Computed values

* MgSO3·5H2O (P1): r²SCAN+rVV10 shear modulus of elasticity 12 GPa, Young's modulus 32 GPa
* monoclinic Ba(N₃)₂ (P2₁/m, monoclinic), p-type carriers: r²SCAN+SOC (remark: The holes are so heavy that they may hop rather than move in bands, which the calculation assumes) thermoelectric power (TEP) at 600 K with doping of 1e+18 per cubic centimetre 794 uV/K, thermoelectric power (TEP) at 600 K with doping of 1e+19 per cubic centimetre 596 uV/K, thermoelectric power (TEP) at 600 K with doping of 1e+20 per cubic centimetre 399 uV/K, thermoelectric power (TEP) at 600 K with doping of 1e+21 per cubic centimetre 212 uV/K
* orthorhombic WMnCo (Imma, orthorhombic): r²SCAN+SOC Mn orbital magnetic moment (spin quantization axis along a) 0.042 μ_B
* rhombohedral KTbS₂ (R3̄m, rhombohedral), S-site vacancy, in the growth regime where the defect forms most readily: r²SCAN+rVV10 with HSE06 band edges (remark: further charges may be stable) formation energy ΔE_f with the Fermi level at the center of the bandgap -0.24 eV
* Pd5Si (Cmcm): r2SCAN Bader volume averaged over Pd sites 15.6 Å^3, Bader volume averaged over Si sites 9.7 Å^3
* monoclinic Ca₂Ag₃RuO₆ (C2/m, monoclinic), T = 600 K: r2SCAN median heat-carrier MFP 5.5 nm, v_median of heat-carrying phonons 2.7 km/s, κ-weighted median phonon relaxation time 2.0 ps
* tetragonal Y₂CuAl₈ (P4/mmm, tetragonal): r2SCAN Y-4d N(E_F) per eV per Y atom 0.45, Cu-3d N(E_F) per eV per Cu atom 0.14, Al-3p N(E_F) per eV per Al atom 0.23
* rhombohedral In₆MoO₁₂ (101̄1) (R3̄, rhombohedral), terminated by InO₂ over In, from the bulk band edges: HSE06 VBM depth below vacuum 7.9 eV